{"compound": "Ac2Cl3N", "space_group": "Ibam", "method": "r2SCAN+rVV10", "Pugh's ratio B/G": 2.43, "compressional wave velocity [km/s]": 3.24, "transverse elastic wave velocity v_t [km/s]": 1.67, "Debye-averaged speed of sound [km/s]": 1.87, "Θ_D [K]": 187, "minimum lattice contribution to the thermal conductivity [W/mK]": 0.41}